According to PBE+U, Rb<sub>2</sub>Ni<sub>3</sub>Ge<sub>5</sub>O<sub>14</sub> (space group P-1) has a unit-cell volume (Z = 1) of 329.3 Å³. At the DFT (r2SCAN) level, Cu<sub>3</sub>Cr<sub>8</sub>SnS<sub>16</sub> (space group R3m) shows a unit-cell volume (hexagonal axes, Z = 3) of 1491 Å³. At the DFT (r2SCAN) level, Ni2Th7O12 (space group Cmmm) shows a unit-cell volume of 644.7 Å³, a number of atoms in the cell of 42 and a volume per atom of 15.35 Å³. According to DFT (PBEsol), AuPdSb (space group F-43m) has a unit-cell volume of 250.0 Å³ and a number of formula units Z of 4. At the hybrid DFT (HSE06) level, SrTiSb (space group I4/mmm) shows a unit-cell volume of 331.6 Å³ and a number of atoms in the cell of 12. At the DFT (PBEsol) level, ScAl<sub>4</sub>As<sub>5</sub> (space group I-4) shows a unit-cell volume of 476.4 Å³ and a number of atoms in the cell of 20. At the AM05 level, TiTaW2 (space group P4mm) shows a unit-cell volume (Z = 1) of 64.06 Å³ and a volume per atom of 16.02 Å³. According to SOGGA11, MgSc2In (space group C2/m) has a unit-cell volume (8 atoms) of 192.4 Å³. According to r²SCAN+rVV10, BiGaO<sub>2</sub>(CO<sub>3</sub>) (space group P2<sub>1</sub>/c) has a unit-cell volume of 358.4 Å³ and a number of formula units Z of 4. According to DFT (r2SCAN), SrRh<sub>5</sub>P<sub>2</sub> (space group Immm) has a unit-cell volume of 252.5 Å³ and a number of formula units Z of 2. According to DFT (r2SCAN), Mg<sub>8</sub>Pt<sub>4</sub>B (space group Fd-3m) has a unit-cell volume of 1835 Å³ and a number of formula units Z of 8. According to DFT (r2SCAN), Cs2LiAlH6 (space group Fm-3m) has a unit-cell volume of 602.4 Å³ and a number of formula units Z of 4. At the DFT (PBE) level, TiBrCl (space group Imma) shows a unit-cell volume (Z = 8) of 543.1 Å³ and a volume per atom of 22.63 Å³. According to DFT (r2SCAN), NiV (space group Pm-3m) has a unit-cell volume of 24.75 Å³ and a number of formula units Z of 1. At the PET-OMAD-S (machine-learned potential) level, B20 RuGe shows a unit-cell volume (Z = 4) of 112.4 Å³. According to DFT (r2SCAN), Ca<sub>3</sub>STe<sub>2</sub> (space group P-3m1) has a unit-cell volume of 174.6 Å³ and a number of atoms in the cell of 6. According to hybrid DFT (HSE06), Ti6AlSi (space group P-6m2) has a unit-cell volume (8 atoms) of 126.9 Å³. At the MACE-MPA-0 (machine-learned potential) level, SrBaRhO<sub>4</sub> (space group I4mm) shows a unit-cell volume (14 atoms) of 211.7 Å³. At the r²SCAN+rVV10 level, Zn<sub>2</sub>SiSe<sub>4</sub> (space group I-42m) shows a unit-cell volume (Z = 2) of 329.1 Å³. At the MACE-MPA-0+D3(BJ) (machine-learned potential) level, MgCdZn<sub>4</sub>O<sub>6</sub> (space group Cm) shows a unit-cell volume of 306.4 Å³ and a number of atoms in the cell of 24. According to DFT (PBEsol), Ba<sub>2</sub>SrMgS<sub>4</sub> (space group P2/m) has a unit-cell volume (Z = 1) of 213.6 Å³. According to MACE-MPA-0 (machine-learned potential), Nb<sub>2</sub>Mo<sub>2</sub>CN<sub>3</sub> (space group P3m1) has a unit-cell volume of 85.59 Å³, a number of atoms in the cell of 8 and a volume per atom of 10.70 Å³. At the DFT (PBEsol) level, C15 HfW2 (space group Fd-3m) shows a unit-cell volume (24 atoms) of 429.4 Å³ and a volume per atom of 17.89 Å³. According to MACE-MPA-0 (machine-learned potential), GaAlNSb (space group R3m) (remark: doubtful: it relaxed to a cell whose proportions differ from the given one's by over 8%) has a unit-cell volume (hexagonal axes) of 222.1 Å³, a number of atoms in the cell of 12 and a volume per atom of 18.51 Å³. At the DFT (r2SCAN) level, Ti<sub>12</sub>Hf<sub>3</sub>In (space group Imm2) shows a unit-cell volume (32 atoms) of 591.8 Å³ and a volume per atom of 18.49 Å³. At the PET-MAD-S 1.6 (machine-learned potential) level, K<sub>2</sub>SnGeCl<sub>6</sub> (space group P4/mmm) shows a unit-cell volume of 310.2 Å³ and a number of formula units Z of 1. At the MACE-MPA-0 (machine-learned potential) level, TiCoIr (space group Imma) shows a unit-cell volume (12 atoms) of 168.5 Å³. According to SCAN, B2 HoRh has a unit-cell volume (Z = 1) of 38.00 Å³. At the DFT (r2SCAN) level, SrPdTl<sub>2</sub> (space group Cmcm) shows a unit-cell volume of 413.3 Å³, a number of atoms in the cell of 16 and a volume per atom of 25.83 Å³. According to DFT (PBEsol), PbHgZnS3 (space group C2) has a unit-cell volume of 533.0 Å³, a number of atoms in the cell of 24 and a volume per atom of 22.21 Å³. At the PET-MAD-S 1.6 (machine-learned potential) level, K<sub>4</sub>GaTaCl<sub>12</sub> (space group R-3m) shows a unit-cell volume (hexagonal axes) of 1495 Å³ and a number of atoms in the cell of 54. At the DFT (r2SCAN) level, K<sub>11</sub>Nd<sub>2</sub>As<sub>3</sub> (space group P-3m1) shows a unit-cell volume (Z = 1) of 909.0 Å³.